Simulation summary

BaLaCuO4 (I4mm, No. 107), +3% biaxial strain in the (001) plane, other dimensions held
functional: PBEsol+DMFT
electronic heat capacity coefficient γ: 5.558 mJ/(mol K²)